Computed values

Ba3Bi2O6 (I4/mmm); HSE06; optical dielectric constant: 5.30; optical index n: 2.30; birefringence: 0.185; reflectance R (hν < Eg): 0.156; high-frequency polarizability α∞: 29.9 Å³ per formula unit
Ca3BN3 (P4/mmm); HSE06; computed direct gap Eg^dir: 1.36 eV
BiCrO4 (P2/c); r2SCAN+U+rVV10; shortest Cr–O bond length: 1.63 Å; shortest Bi–O bond length: 2.15 Å
4H-SiC (P63mc), B on Si's site next to P on C's site; HSE06 (remark: B_Si–P_C(0) can rearrange into a lower defect); pairing energy for Fermi energy at the valence band edge (energy released on pairing): 1.36 eV; pairing energy for Fermi energy at mid-gap (energy released on pairing): 1.65 eV; pairing energy for Fermi energy at the conduction band edge (energy released on pairing): 1.65 eV; pairing energy for neutral defects (energy released on pairing): 4.50 eV
FeAsO4 (P-1); r2SCAN+U; elastic tensor component C24: 27.9 GPa; elastic tensor component C25: 1.2 GPa; elastic tensor component C26: -21.1 GPa; elastic tensor component C34: 28.3 GPa; elastic tensor component C35: 7.6 GPa; elastic tensor component C36: -9.8 GPa
BaRhGa3 (I4mm); optB88-vdW (remark: doubtful: it includes the strain energy of another functional's geometry); enthalpy of formation: -0.53 eV atom⁻¹
bixbyite indium sesquioxide (Ia-3), Zn_In–Hf_In center; HSE06; pairing energy for Fermi energy at mid-gap (energy released on pairing): 0.48 eV; pairing energy for Fermi energy at the conduction band edge (energy released on pairing): 0.48 eV; pairing energy for neutral defects (energy released on pairing): 2.27 eV
bismuth triselenide (P-3m1); HSE06; computed monolayer energy gap: 1.44 eV
film of Fm-3m CoSi2(110) on Pnma PtSi(101); r2SCAN+rVV10; work of separation: 3.26 J/m^2; shortest interatomic distance across the interface: 2.25 Å; contact potential difference (CPD): -0.09 eV
Ba2CaRuSb3 (Cmce); r²SCAN; net spin moment: 0.00 Bohr magnetons per atom
Mg4Co3PtSb4 (P-43m); PBEsol+DMFT; largest local d moment surviving at long times in the paramagnet: 0.397 Bohr magnetons; maximum instantaneous local moment of a d shell: 1.381 Bohr magnetons; effective mass enhancement: 1.545
SrSnSb (P4/nmm); r2SCAN+rVV10; computed bandgap energy: 0.00 eV
BaCu2O3 (Cmmm); r²SCAN (remark: without LO-TO splitting); highest-frequency Γ mode without LO–TO splitting: 593 cm^-1
MgZnCd2Te4 (Cm), -1.5% biaxial strain in the (010) plane; LDA; computed bandgap energy: 1.19 eV
Al4As3Sb (I-42m); r2SCAN+rVV10; directional harmonic mean hole mass ⟨1/mh*⟩⁻¹: 0.246 m_e; median photon energy of the optical transitions: 4.541 eV
SrAl4S7 (C2/c), -1% uniaxial strain along [010]; r²SCAN (remark: without LO-TO splitting); highest-frequency Γ mode without LO–TO splitting: 529 cm^-1
PtZn2 (P-3m1), on the lattice of PtAu2; PBEsol; frequency of the lowest Γ-point optical mode (negative values denote imaginary frequencies): 55.78 cm^-1
Mg2RhZn6 (P-3m1); r²SCAN; principal EFG component Vzz at the Mg site: 1.35 ×10²¹ V/m²; (Vxx − Vyy)/Vzz at the Mg site: 0.00; absolute value of the nuclear quadrupole coupling constant of magnesium: 6.47 MHz; highest pure quadrupole resonance frequency of magnesium: 1.94 MHz; principal EFG component Vzz at the Rh site: -4.95 ×10²¹ V/m²; (Vxx − Vyy)/Vzz at the Rh site: 0.00
P21/m HfSe3(001)/P42/mnm SnO2(100) heterointerface; r2SCAN+rVV10 with HSE06 band edges; VBM of HfSe3 relative to SnO2: 3.11 eV; CBM of HfSe3 relative to SnO2: 1.08 eV
La5NiIn2 (Pbam); r²SCAN; volume-normalized absorption cross section of a small nanosphere in water (400–700 nm): 20 μm²/μm³; volume-normalized absorption cross section of a small nanosphere in water (700–1350 nm): 5.8 μm²/μm³
Nb4AuAlC2(11-20) surface (P-6m2), 6.2 Å film; HSE06; computed bandgap energy: 0.00 eV
V5Zn (C2/m); r²SCAN; net spin moment: 0.00 Bohr magnetons per atom
C9H20Br4ClN (I-4); r2SCAN+rVV10; mean Bader effective charge QB of C: 0.09 e; mean Bader effective charge QB of H: 0.05 e; mean Bader effective charge QB of N: -1.00 e; mean Bader effective charge QB of Br: -0.01 e; mean Bader effective charge QB of Cl: -0.66 e
HfSe2S (P21/m); r2SCAN+rVV10; electron effective mass in a direction tilted 2 degrees from the a axis: 0.11 m_e; effective electron mass at 2° to the ab-plane normal: 5.5 m_e; me* along b: 5.5 m_e
CdBe2Se3 (Fdd2), F on Se's site, site 16b at 0.03 0.42 0.62, in the growth that favours it most; r2SCAN with HSE06 band edges (remark: further charges may be stable); formation energy E_f of the defect with charge +1 for a Fermi level at the top of the valence band: 0.20 eV; formation energy E_f of the defect with charge 0 for a Fermi level at the top of the valence band: 2.00 eV; formation energy E_f of the defect with charge -1 for a Fermi level at the top of the valence band: 3.73 eV
BAl3AsSb3 (P3m1); PBEsol; N(E) within ~0.2 eV of EF: 0.093 states/eV per atom
Fe6AlGe(102) surface (P4/mmm); r²SCAN; γ_surf: 2.13 J/m^2
VRhPt2 (Ama2); r²SCAN; principal EFG component Vzz at the V site: -1.34 ×10²¹ V/m²; (Vxx − Vyy)/Vzz at the V site: 0.23; absolute value of the nuclear quadrupole coupling constant of vanadium: 1.68 MHz; highest pure quadrupole resonance frequency of vanadium: 0.358 MHz; principal EFG component Vzz at the Rh site: 2.93 ×10²¹ V/m²; (Vxx − Vyy)/Vzz at the Rh site: 0.28
HfTeO5 (C2/c), at 300 K; r²SCAN; frequency at which the normalised accumulated lattice thermal conductivity reaches 50%: 85 cm^-1; frequency at which the normalised accumulated lattice thermal conductivity reaches 90%: 184 cm^-1
LaZnAl2Si (I4mm); r²SCAN; superconducting gap Δ: 0.29 meV; spread in the pairing gap Δ: 28 %; London penetration length: 50 nm; SC coherence length (ξ): 290 nm; phonon-enhanced Sommerfeld coefficient: 8.6 mJ/(K² mol of formula units); spin-summed density of states at the Fermi energy: 0.48 per eV per atom
MgZnS2 (P3m1); r²SCAN; volume per atom: 21.1 Å^3/atom
Sc4RuIn3 (P4/mmm); r²SCAN; G: 38.9 GPa; modulus of elasticity: 101 GPa; Poisson's ratio (μ): 0.30; ρ_calc: 6.23 g/cm3; bulk modulus −V(∂P/∂V): 81.7 GPa; universal elastic anisotropy (AU): 3.7